Computed values

## Mg2GeSiN4 (Pmn2_1)
r2SCAN results
formation energy: -1.00 eV per atom

## Sr5PdNb36O96 (Pm)
r2SCAN results
density: 5.01 g/cm³
energy above competing phases: 22 meV/atom
cohesive energy: 6.66 eV/atom

## Co6Ir4Zn2Ga7Al (C2/m)
PBEsol results
shear modulus: 98 GPa
Young's modulus: 256 GPa

## NaSr3RuO6 (R-3c), calculated at 600 K
r2SCAN results
frequency below which heat is carried in 100 nm grains (50%): 75 cm-1
frequency below which heat is carried in 100 nm grains (90%): 204 cm-1

## Li3InU3Se8 (R-3m)
r2SCAN results
states at the Fermi level per eV per atom of its element (In 5s): 0.20
states at the Fermi level per eV per atom of its element (In 5p): 0.005
states at the Fermi level per eV per atom of its element (U 6d): 0.20
states at the Fermi level per eV per atom of its element (U 5f): 0.73
states at the Fermi level per eV per atom of its element (Se 4p): 0.064

## Ti2Mn2RuIrSi2 (P-4m2)
r2SCAN results
field gradient Vzz (Ti): -0.47 ×10²¹ V/m²
field gradient's asymmetry (Ti): 0.80
quadrupole coupling size (Ti): 2.80 MHz
highest NQR line (Ti): 0.560 MHz
field gradient Vzz (Ru): 0.05 ×10²¹ V/m²

## Hf3Zr4TaN8 (P3m1)
r2SCAN results
density of states within about 0.4 eV of the Fermi level: 0.263 states/eV per atom

## MgBeSe2 (I-42d), electrons
HSE06 + spin-orbit coupling results
highest power factor over relaxation time (300 K): 7.2 ×10¹⁰ W/(m K² s)
highest power factor over relaxation time (600 K): 23 ×10¹⁰ W/(m K² s)
highest power factor over relaxation time (900 K): 43 ×10¹⁰ W/(m K² s)

## Pr6Fe13Tl (I4/mcm)
r2SCAN results
states at the Fermi level per eV per atom of its element (Pr 5d): 0.83
states at the Fermi level per eV per atom of its element (Fe 3d): 0.53
states at the Fermi level per eV per atom of its element (Tl 6s): 0.037
states at the Fermi level per eV per atom of its element (Tl 6p): 0.62

## TlGaSe2 (thallium gallium diselenide) (I4/mcm), (110) face
r2SCAN+rVV10 results
remark: may be polar
surface energy: 0.74 J/m²

## V2W (P-3m1)
r2SCAN results
nearest neighbours (V–W): 2.62 Å

## 1T-zirconium ditelluride
r2SCAN+rVV10 results
highest mode slope: 6.6 cm-1/GPa
highest mode Gruneisen parameter: 0.75
least Gruneisen parameter of modes from 50 cm-1: 0.4
bulk modulus: 25 GPa

## ScNbPt2Sn2 (Pmn2_1)
r2SCAN + spin-orbit coupling results
remark: The undoped crystal's own electrons and holes change the coefficient by 10 μV/K or more up to 10¹⁸ per cm³ at 600 K and up to 10¹⁹ at 900 K, and the second set's often at heavier doping and lower temperature too. Those values, of which some even have their sign reversed, hang on the gap, and on giving electrons and holes the same relaxation time. HSE06 gives these bands a gap of 0.88 eV
undoped conductivity over relaxation time (a, 300 K): 6e-05 ×10¹⁸ per Ω m s
undoped conductivity over relaxation time (a, 600 K): 0.043 ×10¹⁸ per Ω m s
undoped conductivity over relaxation time (a, 900 K): 0.46 ×10¹⁸ per Ω m s
undoped conductivity over relaxation time (b, 300 K): 9.8e-06 ×10¹⁸ per Ω m s
undoped conductivity over relaxation time (b, 600 K): 0.0052 ×10¹⁸ per Ω m s
undoped conductivity over relaxation time (b, 900 K): 0.049 ×10¹⁸ per Ω m s

## Ba2Ca2BiAsO (I4mm), calculated at 300 K
r2SCAN+rVV10 results
median free path (heat carriers): 37 nm
median speed (heat carriers): 2.1 km/s
median lifetime (heat carriers): 18 ps

## Ga2GeO5 (Cmcm), v_O, Wyckoff position 8f (0, 0.31, 0.59), at the chemical potential limit most favorable to the defect
r2SCAN with HSE06 band edges results
formation energy with Fermi level in mid gap: -0.42 eV

## CdZnTe2 (Cm)
r2SCAN+rVV10 and r2SCAN results
strongest infrared line: 151 cm-1
strongest infrared line's intensity: 93.8 km/mol
total infrared intensity: 523 km/mol
highest polar longitudinal frequency: 196 cm-1

## MnGaB (Cmmm)
r2SCAN results
formation energy: -0.23 eV per atom

## La6Sb2TeSe3 (C2/m)
r2SCAN+rVV10 results
theoretical band gap: 0.00 eV

## SrGaAlS4 (P4/nbm)
r2SCAN results
highest polar longitudinal frequency: 511 cm-1

## WPd6Ga (P4/mmm)
r2SCAN results
formation energy: -0.23 eV per atom

## Hf3Pd7 (C2/m)
r2SCAN results
mean interband ε2 from 800 to 2500 nm: 27

## MoCr2Ge (Ama2), at 9 GPa
r2SCAN results
density of states within about 0.2 eV of the Fermi level: 0.637 states/eV per atom

## RbLi2Br3 (Immm)
r2SCAN + spin-orbit coupling results
valence spin splitting: 0.00 meV
valence spin splitting coefficient α: 0.00 eV Å
conduction spin splitting: 0.00 meV
conduction spin splitting coefficient α: 0.00 eV Å

## Mg2Zr2Hg (I4/mmm)
HSE06 results
lowest optical phonon at the zone centre (negative if imaginary): 87.75 cm⁻¹

## Y2Rh5InAl2 (P4/mbm)
r2SCAN results
colour CIELAB (L*): 79
colour CIELAB (a*): 0.00
colour CIELAB (b*): 12
colour CIELAB (C*): 12

## In2Te2S (Imm2)
HSEsol results
formation energy: -0.47 eV per atom

## Cs2OsCl6 (Fm-3m)
PBEsol results
remark: without LO-TO splitting
highest zone-center phonon: 347 cm⁻¹

## ScAlN2 (P-4m2), at 2 GPa
WC results
volume: 12.2 Å³ per atom

## CaHfN2 (R-3m)
r2SCAN results
percent change of axes for 1 percent of volume (a): 0.32
percent change of axes for 1 percent of volume (c): 0.36

## Rb2NaTlP2 (Ibam)
HSE06 results
theoretical least direct gap: 1.37 eV
theoretical band gap with spin-orbit coupling: 1.29 eV
theoretical least direct gap with spin-orbit coupling: 1.36 eV

## V4WRu (Cmmm)
r2SCAN results
states at the Fermi level per eV per atom of its element (V 3d): 0.45
states at the Fermi level per eV per atom of its element (W 5d): 0.21
states at the Fermi level per eV per atom of its element (Ru 4d): 0.18

## alpha-Bi2O2(SeO3)
r2SCAN+rVV10 results
bulk over shear modulus: 2.02
longitudinal sound speed: 3.33 km/s
transverse sound speed: 1.82 km/s
mean sound speed: 2.03 km/s
Debye temperature: 241 K
minimum lattice thermal conductivity: 0.62 W/(m K)